Calculated properties

rhombohedral MnGe2Se4 in R-3m
functional: r2SCAN+rVV10
volume dependence of the magnetic moment, ∂ln m/∂ln V: 0.17
bulk modulus (K): 39.3 GPa

hexagonal Sr3ZnAl3Ge2 in P-62m
functional: DFT (r2SCAN)
electric field gradient Vzz at Ge: -17.1 ×10²¹ V/m²
Ge quadrupolar asymmetry parameter ηQ: 0.00
unsigned quadrupole coupling constant (QCC) of Ge: 80.9 MHz
highest ν_NQR(Ge): 13.5 MHz

monoclinic Ga6PSb5 in C2
functional: PET-OMat-S (machine-learned potential)
ΔHf: -0.17 eV/atom

Sr2RhF7 in P21/c
functional: DFT (r2SCAN)
highest infrared-active longitudinal optical mode frequency: 574 1/cm

orthorhombic Zr4GaN2 in Cmcm
functional: DFT (r2SCAN)
rms Fermi velocity: 0.44 ×10⁶ m/s
logarithmic moment ωln of the Eliashberg function: 23 meV
Allen–Dynes root-mean-square phonon frequency ω2: 31 meV
EPC constant λ × second moment of the phonon energy ⟨ω²⟩: 330 meV²
phonon energy at 50% of the integrated e-ph coupling strength λ: 21 meV
phonon cutoff energy: 63 meV

TiZnGa, (11-20) film, about 8 Å thick, with In for the outermost Ga
functional: vdW-DF2
WF: 4.75 eV

ZrPd3 deposited on SiGe(001)
functional: r2SCAN with HSE06 band edges
remark: this method failed its lab check
barrier height ΦBn: 0.85 eV
barrier height ΦBp: 0.19 eV

orthorhombic Mn2ReAl5 in Amm2
functional: SevenNet-l3i5 (machine-learned potential)
volume: 14.2 A^3/atom